MACE-MPA-0 (machine-learned potential) gives YLuO3 [P3m1, trigonal] a unit-cell volume of 66.34 Å³, a number of formula units Z of 1 and a volume per atom of 13.27 Å³. r2SCAN+D4 gives As2O3 [Pnma, orthorhombic] a unit-cell volume of 281.8 Å³ and a number of formula units Z of 4. DFT-PBEsol gives IrNiCo8 [P3m1, trigonal] a unit cell volume (Z = 1) of 109.2 Å³. MACE-MPA-0 (machine-learned potential) gives AlGaScN3 [Imm2, orthorhombic] a volume of the conventional unit cell of 119.8 Å³ and a number of atoms in the cell of 12. DFT-PBEsol gives Y3AuO6 [Cmmm] a unit cell volume of 282.2 Å³ and a number of formula units Z of 2. GFN1-xTB (tight binding) gives Ge7Si [P-43m, cubic] a cell volume of 192.2 Å³ and a number of formula units Z of 1. DFT-PBEsol predicts that Zn2NdSi2 [I4/mmm, tetragonal] has a cell volume (10 atoms) of 172.8 Å³. DFT-PBEsol gives Cu2ZnGeS3Te [P1] a unit cell volume (16 atoms) of 322.9 Å³ and a volume per atom of 20.18 Å³. DFT (r2SCAN) predicts that C15 Bi2Rb has a volume of the unit cell of 897.3 Å³, a number of formula units Z of 8 and a volume per atom of 37.39 Å³. PET-MAD-S 1.6 (machine-learned potential) gives wurtz-stannite CdAg2GeS4 a volume of the unit cell (16 atoms) of 367.6 Å³. r2SCAN+U predicts that In2FeMnO6 [P-6m2, hexagonal] has a volume of the unit cell of 117.2 Å³ and a number of atoms in the cell of 10. CHGNet 0.3.0 (machine-learned potential) predicts that GaNiPdCu [F-43m, cubic] has a unit cell volume (Z = 4) of 208.5 Å³.